DFT-r2SCAN run on SnB4S7 (Pmn21, No. 31) finished: hole mass along the b-axis = 0.52 mₑ, m*_h,∥c = 0.94 mₑ, effective hole mass parallel to a = 0.98 mₑ
r²SCAN+rVV10 run on Na3CaIn3Cl8 (R-3m, No. 166) finished: hole effective mass in the ab plane = 4.2 mₑ, m*_h,∥c = 0.60 mₑ
r²SCAN+rVV10 run on KNa2YCl6 (R3, No. 146) finished: hole effective mass in the ab plane = 19 mₑ, m*_h,∥c = 26 mₑ
r²SCAN+rVV10 run on MoH2Br8 (C2/m, No. 12) finished: hole mass along the b-axis = 2.0 mₑ, m_h at 14° to [100] = 2.6 mₑ, m_h* (14° from c*) = 3.7 mₑ
r²SCAN+U+rVV10 run on MgCo5MnO12 (P1, No. 1) finished: hole effective mass at 16° from the b axis = 2.1 mₑ, m_h at 14° to [100] = 2.7 mₑ
DFT-r2SCAN run on Tl2ZrF6 (P42/mnm, No. 136) finished: hole effective mass in the ab plane = 2.0 mₑ, m*_h,∥c = 1.0 mₑ
r²SCAN+rVV10 run on Ba2Cu2ZrSe5 (C2/m, No. 12) finished: hole mass along the b-axis = 0.38 mₑ, hole effective mass m_h* at 9° from [001] = 0.96 mₑ, effective hole mass along a direction tilted 9° from the normal to the b–c plane = 1.1 mₑ
r²SCAN+rVV10 run on RbK2AgBr4 (Cmcm, No. 63) finished: m*_h,∥c = 1.6 mₑ, effective hole mass parallel to a = 3.2 mₑ, hole mass along the b-axis = 17 mₑ
r²SCAN+rVV10 run on AgGaTeS (Cc) finished: effective hole mass along a direction tilted 23° from the normal to the b–c plane = 0.20 mₑ, hole mass along the b-axis = 0.79 mₑ, hole effective mass m_h* at 23° from [001] = 1.1 mₑ
DFT-r2SCAN run on Gd2MoO3(SeO3)3 (P-1, No. 2) finished: effective mass of holes at an angle of 21° to [01−1] = 3.5 mₑ, effective hole mass along a direction tilted 19° from the normal to the b–c plane = 6.1 mₑ, effective mass of holes at an angle of 15° to [111] = 9.1 mₑ
DFT-r2SCAN run on LiCu2SbS4 (I-42m, No. 121) finished: hole effective mass in the ab plane = 0.80 mₑ, m*_h,∥c = 0.95 mₑ
r²SCAN+U run on CaWSbO6 (C2/c, No. 15) finished: m_h at 9° to [100] = 4.4 mₑ, m_h* (9° from c*) = 13 mₑ, hole mass along the b-axis = 16 mₑ
DFT-r2SCAN run on Ti3SnO8 (Immm, No. 71) finished: m*_h,∥c = 1.6 mₑ, hole mass along the b-axis = 1.8 mₑ, effective hole mass parallel to a = 2.6 mₑ
r²SCAN+rVV10 run on HfSiTe4 (Cmc21, No. 36) finished: m*_h,∥c = 0.39 mₑ, hole mass along the b-axis = 0.55 mₑ, effective hole mass parallel to a = 0.93 mₑ
r²SCAN+rVV10 run on K2TcBr5Cl (I4mm) finished: hole effective mass in the ab plane = 2.2 mₑ, m*_h,∥c = 1.9 mₑ
DFT-r2SCAN run on RbDyO2 (R-3m) finished: hole effective mass in the ab plane = 1.8 mₑ, m*_h,∥c = 3.5 mₑ
r²SCAN+rVV10 run on Na2TbDyTe4 (P2/m, No. 10) finished: effective hole mass parallel to a = 0.37 mₑ, hole mass along the b-axis = 0.39 mₑ, m_h* (⊥ ab plane) = 2.3 mₑ
DFT-r2SCAN run on CaBeTeO5 (C2/c, No. 15) finished: effective hole mass along a direction tilted 11° from the normal to the b–c plane = 2.0 mₑ, hole mass along the b-axis = 2.2 mₑ, hole effective mass m_h* at 11° from [001] = 5.1 mₑ
r²SCAN+U run on LiTaMo2O6 (R3, No. 146) finished: hole effective mass in the ab plane = 9.0 mₑ, m*_h,∥c = 42 mₑ
r²SCAN+rVV10 run on C11H11N3O3 (P21) finished: hole mass along the b-axis = 9.6 mₑ
r²SCAN+U run on RaFeO3 (R3m, No. 160) finished: hole effective mass in the ab plane = 15 mₑ, m*_h,∥c = 41 mₑ
r²SCAN+rVV10 run on Cs5Br2Cl3 (C2/m, No. 12) finished: hole mass along the b-axis = 4.2 mₑ, m_h at 7° to [100] = 18 mₑ
r²SCAN+rVV10 run on Cs2Sr2NpS6 (C2/m, No. 12) finished: hole mass along the b-axis = 1.8 mₑ, m_h at 2° to [100] = 2.3 mₑ, m_h* (2° from c*) = 5.1 mₑ
DFT-r2SCAN run on brownmillerite-type Sr2In2O5 finished: m*_h,∥c = 0.41 mₑ, hole mass along the b-axis = 0.67 mₑ
r²SCAN+rVV10 run on K4InCl5 (C2/m, No. 12) finished: hole mass along the b-axis = 7.2 mₑ, effective mass of holes at an angle of 21° to [101] = 17 mₑ, effective mass of holes at an angle of 2° to [10−1] = 32 mₑ
DFT-r2SCAN run on MgMnIn4S8 (R3m, No. 160) finished: hole effective mass in the ab plane = 1.2 mₑ, m*_h,∥c = 0.95 mₑ
DFT-r2SCAN run on SrAl2(SeO3)4 (P-1, No. 2) finished: effective hole mass at 12 degrees from the direction perpendicular to the a–c plane = 5.6 mₑ, effective mass of holes at an angle of 16° to [111] = 8.5 mₑ, m_h at 34° to [100] = 18 mₑ
r²SCAN+rVV10 run on TlCdBr2Cl (P4/mmm, No. 123) finished: hole effective mass in the ab plane = 0.49 mₑ, m*_h,∥c = 15 mₑ
r²SCAN+U run on NiFeSnO4 (Imma) finished: hole mass along the b-axis = 6.8 mₑ, effective hole mass parallel to a = 15 mₑ, m*_h,∥c = 22 mₑ
r²SCAN+rVV10 run on Rb2MgThTe4 (P2/m, No. 10) finished: effective hole mass parallel to a = 0.41 mₑ, hole mass along the b-axis = 2.3 mₑ, m_h* (⊥ ab plane) = 3.8 mₑ
r²SCAN+U run on LiCo(PO4)F (P-1) finished: effective mass of holes at an angle of 11° to [11−1] = 1.8 mₑ, effective mass of holes at an angle of 20° to [1−10] = 6.4 mₑ, effective mass of holes at an angle of 17° to [111] = 34 mₑ
DFT-r2SCAN run on strontium zirconate (Cmcm, No. 63) finished: hole mass along the b-axis = 1.8 mₑ, m*_h,∥c = 1.9 mₑ, effective hole mass parallel to a = 15 mₑ